Simulation summary

r²SCAN gives trigonal BaRhRuO6 in #149 (T/K = 600) a phonon thermal conductivity in the a direction inside one 100 nm grain of 3.2 W m-1 K-1, a phonon thermal conductivity in the b direction inside one 100 nm grain of 3.2 W m-1 K-1 and a phonon thermal conductivity in the c direction inside one 100 nm grain of 1.2 W m-1 K-1. r²SCAN predicts that orthorhombic DyCuS2 in #62 (T/K = 300) has a phonon thermal conductivity in the a direction inside one 100 nm grain of 1.2 W m-1 K-1, a phonon thermal conductivity in the b direction inside one 100 nm grain of 2.0 W m-1 K-1 and a phonon thermal conductivity in the c direction inside one 100 nm grain of 1.2 W m-1 K-1. r²SCAN predicts that GePN3 in P21 (at 300 K) has a phonon thermal conductivity in the a direction inside one 100 nm grain of 16 W m-1 K-1, a phonon thermal conductivity in the b direction inside one 100 nm grain of 18 W m-1 K-1 and a phonon thermal conductivity in the c direction inside one 100 nm grain of 16 W m-1 K-1. r²SCAN+rVV10 gives Ba2Mn2Sb2O in P63/mmc (at 300 K) a phonon thermal conductivity in the a direction inside one 100 nm grain of 3.2 W m-1 K-1, a phonon thermal conductivity in the b direction inside one 100 nm grain of 3.2 W m-1 K-1 and a phonon thermal conductivity in the c direction inside one 100 nm grain of 2.3 W m-1 K-1. r²SCAN predicts that LiErW2O8 in P2/c (at 300 K) has a phonon thermal conductivity in the a direction inside one 100 nm grain of 2.1 W m-1 K-1, a phonon thermal conductivity in the b direction inside one 100 nm grain of 1.1 W m-1 K-1 and a phonon thermal conductivity in the c direction inside one 100 nm grain of 1.6 W m-1 K-1. r²SCAN predicts that tetragonal rubidium copper trifluoride in #140 (T/K = 300) has a phonon thermal conductivity in the a direction inside one 100 nm grain of 1.5 W m-1 K-1, a phonon thermal conductivity in the b direction inside one 100 nm grain of 1.5 W m-1 K-1 and a phonon thermal conductivity in the c direction inside one 100 nm grain of 3.0 W m-1 K-1. r²SCAN predicts that tetragonal SrZnF4 in #88 (T/K = 300) has a phonon thermal conductivity in the a direction inside one 100 nm grain of 1.7 W m-1 K-1, a phonon thermal conductivity in the b direction inside one 100 nm grain of 1.7 W m-1 K-1 and a phonon thermal conductivity in the c direction inside one 100 nm grain of 1.5 W m-1 K-1. r²SCAN predicts that MgZn3S4 in Pm (at 600 K) has a phonon thermal conductivity in the a direction inside one 100 nm grain of 3.5 W m-1 K-1, a phonon thermal conductivity in the b direction inside one 100 nm grain of 4.3 W m-1 K-1 and a phonon thermal conductivity in the c direction inside one 100 nm grain of 3.3 W m-1 K-1.